First-principles data

Calculations on Eu4Mg3H14 (space group P-62m) with r2SCAN meta-GGA yield an E(VB) − E(VB−1) in the spin channel of the valence-band maximum of 0.00 eV and an energy offset to the valence-band maximum of the other spin channel of 2.47 eV.